DFT results

With DFT-r2SCAN, we obtain for CePd2Sn2 (P4/nmm) a ΔE_f of -0.8 eV per atom.